Within PBEsol+DMFT, WMo2Ge6 in Fmmm is found to have an electronic specific heat coefficient of 4.293 mJ/(mol K²).